Calculated properties

Compound	Symmetry	Theory	Result
orthorhombic perovskite BiInO3	Pna2_1, #33	HSE06	calculated least direct gap 4.25 eV
ThHg3	P63/mmc	r2SCAN	interband ε2 (3 eV) 11; interband ε2 (5 eV) 8.1
orthorhombic NaAuO2 (sodium gold oxide)	Cmcm, #63	r2SCAN	calculated band gap 1.45 eV
cubic Cs2NiCl6 (cesium nickel chloride)	Fm-3m, #225	r2SCAN+U+rVV10	volume 28.1 Å³/atom